MoS₂/In2Se3-tet heterobilayer by r²SCAN+rVV10 → binding energy E_b 14.59 meV/Å², interface spacing 3.446 Å, interface dipole (ID) 0.038 eV